First-principles data

DFT (r2SCAN) predicts that orthorhombic LiNOSi (Pca2₁) has a cell volume of 156.3 Å³ and a number of atoms in the cell of 16. DFT (r2SCAN) gives indium(III) arsenide a unit cell volume (Z = 4) of 227.9 Å³ and a volume per atom of 28.49 Å³. DFT (r2SCAN) gives monoclinic Ce₂PbS₈Si₂ (Cc) a unit-cell volume of 1274 Å³, a number of formula units Z of 4 and a volume per atom of 24.50 Å³. PET-OMAD-S+D3(BJ) (machine-learned potential) gives trigonal SSeZn₂ (P3m1) a cell volume of 80.57 Å³ and a number of atoms in the cell of 4. PET-OMat-S (machine-learned potential) predicts that AgPS3 (Immm) has a unit cell volume (20 atoms) of 560.7 Å³. DFT (PBEsol) predicts that TiZr3Cu2 (P4mm) has a unit cell volume of 106.2 Å³ and a number of formula units Z of 1. DFT (r2SCAN) predicts that Re2B3 (P63/mmc) has a unit cell volume of 96.70 Å³ and a number of atoms in the cell of 10. DFT (r2SCAN) predicts that CrB-type nickel monoboride has a unit cell volume (Z = 4) of 63.19 Å³.